{"formula": "MgNiGeO₄", "sg": "Imma", "xc": "r²SCAN+U", "single-axis rms displacement u_rms (Mg, 298 K) [angstrom]": 0.066, "single-axis rms displacement u_rms (Ni, 298 K) [angstrom]": 0.061, "single-axis rms displacement u_rms (Ge, 298 K) [angstrom]": 0.054, "single-axis rms displacement u_rms (O, 298 K) [angstrom]": 0.067}
{"formula": "Fe₁₄CoGe", "sg": "Cmmm", "xc": "r2SCAN meta-GGA", "remark": "metallic, and in good metals electrons carry most of the heat", "B/G": 2.33, "compressional wave velocity [km s⁻¹]": 5.84, "transverse elastic wave velocity v_t [km s⁻¹]": 3.05, "mean acoustic wave velocity [km s⁻¹]": 3.41, "characteristic Debye temperature Θ [K]": 446, "amorphous limit of the lattice thermal conductivity [W/m·K]": 1.3}
{"formula": "Mg₁₄AlSb", "sg": "P6̄m2", "xc": "r2SCAN meta-GGA", "V_zz at the Sb nucleus [×10²¹ V/m²]": 7.26, "η_Q(Sb)": 0.00, "Sb NQCC (absolute value) [MHz]": 95.3, "Sb NQR frequency ν_NQR (highest line) [MHz]": 28.6}
{"formula": "Ba₂AuBi", "sg": "Fm3̄m", "xc": "GGA-PBEsol", "remark": "without LO-TO splitting", "top zone-centre optical mode [cm-1]": 86}